Simulation summary

r²SCAN+rVV10 predicts that AuAsSe [P21/c] has a modulus of elasticity in shear of 18.2 GPa, an elastic modulus of 47.5 GPa, a Poisson coefficient of 0.30, a mass per unit volume of 8.30 g/cm³, an inverse volume compressibility of 31.3 GPa and a universal anisotropic index of 10.
HSE06 gives Ag3AuHg2O8 [No. 2] a calculated lowest direct band-gap energy E_dir of 2.009 eV.